Computed values

Within DFT-r2SCAN, intermetallic La2Pt4AgAl3 (P-4m2) is found to have a number of electrons in occupied 5d states per La atom of 2.1, an occupied La 5d band centre relative to EF of -2.90 eV, a number of electrons in occupied 4f states per La atom of 0.2, an occupied La 4f band centre relative to EF of -2.28 eV, a number of electrons in occupied 5d states per Pt atom of 9.0 and an occupied Pt 5d band centre relative to EF of -3.75 eV.